## Eu<sub>2</sub>GeRuO<sub>8</sub> [P1]
r2SCAN results
conduction-band effective mass: 39.00 m_e

## V<sub>2</sub>Cr<sub>2</sub>C<sub>3</sub> [Cmcm]
r2SCAN results
remark: the magnetic order is undecided
net magnetic moment μ: 0.00 μB per atom

## HfZr<sub>3</sub>Sn<sub>4</sub>O<sub>12</sub> [Pc]
r2SCAN results
calculated smallest direct band-gap energy E<sub>g</sub>,dir: 2.26 eV

## Au3NbTe4 [P-43m]
r2SCAN+rVV10 and r2SCAN results
frequency of the most intense Raman mode: 157 cm-1
percent area of the most intense Raman band: 57
Raman efficiency dS/dΩ of the most intense line: 14000 ×10⁻⁹ per cm per sr
Raman scattering efficiency dS/dΩ summed over all modes: 24000 ×10⁻⁹ per cm per sr
isotropic average of the electronic dielectric tensor: 10.20